Computed values

Compound & Symmetry & Method & Result \\
\hline
PaGe (protactinium germanide) & Fm$\bar{3}$m & DFT (r2SCAN) & unit cell volume (Z = 4) 198.9 Å³ \\
Ba-Ca-Pb compound Ba$_{7}$CaPb$_{16}$ & Pm & HISS & conventional cell volume 906.9 Å³; number of formula units Z 1 \\
NiSiO3 & R-3 & rigid-ion Morse (force field) & unit-cell volume (hexagonal axes) 273.6 Å³; number of atoms in the cell 30; volume per atom 9.119 Å³ \\
V4Au & I4/m & SOGGA11 & volume of the unit cell 146.9 Å³; number of formula units Z 2 \\
TiTaSi$_{4}$ (titanium tantalum silicide) & Pmma & PET-OMat-S (machine-learned potential) & conventional cell volume (12 atoms) 176.6 Å³ \\
Hf3TaC4 & Pm-3m & DFT (PBE) & unit cell volume (Z = 1) 97.36 Å³; volume per atom 12.17 Å³ \\
Mg$_{15}$ZnO$_{16}$ (magnesium zinc oxide) & Im$\bar{3}$m & r²SCAN+rVV10 & volume of the conventional unit cell 592.6 Å³; number of formula units Z 2; volume per atom 9.260 Å³ \\
Ba4NiAgO8 & Cmmm & DFT (PBEsol) & unit cell volume 418.4 Å³; number of atoms in the cell 28; volume per atom 14.94 Å³ \\
Pb$_{2}$ZnTiO$_{5}$ (lead zinc titanium oxide) & P4mm & vdW-DF-cx & unit cell volume (Z = 1) 125.5 Å³ \\
TlBa2FeO5 & Cmc21 & r²SCAN+U & conventional cell volume (Z = 4) 589.7 Å³ \\
Hf-Ni-Au-Al compound HfNiAuAl & P$\bar{3}$m1 & DFT (PBEsol) & unit cell volume (8 atoms) 127.7 Å³ \\
Ta-Ru-Co-Al compound TaRuCoAl & P4mm & MS-B86bl & volume of the conventional unit cell (Z = 1) 55.13 Å³ \\
MgCdZnSe3 & Imm2 & PET-OMAD-S (machine-learned potential) & unit cell volume (Z = 2) 305.7 Å³; volume per atom 25.48 Å³ \\
AgCu2Zn4 & I4/mmm & DFT (PBEsol) & unit cell volume 192.5 Å³; number of atoms in the cell 14; volume per atom 13.75 Å³ \\
rock-salt CaTe & Fm-3m & r²SCAN+rVV10, at 300 K with vibrations & conventional cell volume (8 atoms) 259.4 Å³; volume per atom 32.43 Å³ \\
CaGa2S4 & Fddd & DFT (r2SCAN) & cell volume V (Z = 32) 4948 Å³ \\